Compound & Space group & Functional & E$_f$ [eV/atom] \\
\hline
YSc$_4$Hf & Amm2, #38 & r2SCAN meta-GGA & 0.1 \\